Simulation summary

crystal; theory; remark; n (λ = 1550 nm)
amorphous Sb29Ge20Te44Se7; r²SCAN with HSE06's shift; a learned potential made the glass; 5.160
amorphous Ga10Te90; r²SCAN with HSE06's shift; a learned potential made the glass; 4.661
glassy Te57Ge23Sn14Si6; r²SCAN with HSE06's shift; a learned potential made the glass; 4.490
amorphous In13Ge10Se61Te16; r²SCAN with HSE06's shift; a learned potential made the glass; 3.014
glassy Sb43Se26Te17Ge14; r²SCAN with HSE06's shift; a learned potential made the glass; 4.756
glassy Te57Sb43; r²SCAN with HSE06's shift; a learned potential made the glass; 4.995
glassy Si39S33Ge28; r²SCAN with HSE06's shift; a learned potential made the glass; 3.202
glassy Te70Se24Sb6; r²SCAN with HSE06's shift; a learned potential made the glass; 4.591
amorphous Ge16Ag12Te72; r²SCAN with HSE06's shift; a learned potential made the glass; 4.720
glassy Te46Ge27Ga14Si13; r²SCAN with HSE06's shift; a learned potential made the glass; 4.033
amorphous Ge34As26Se40; r²SCAN with HSE06's shift; a learned potential made the glass; 3.416
glassy Te78Ge22; r²SCAN with HSE06's shift; a learned potential made the glass; 4.508
glassy Se47S22Ge19Te12; r²SCAN with HSE06's shift; a learned potential made the glass; 2.513
glassy Se39S33Ge28; r²SCAN with HSE06's shift; a learned potential made the glass; 2.223
glassy Se50Te45Sb5; r²SCAN with HSE06's shift; a learned potential made the glass; 4.183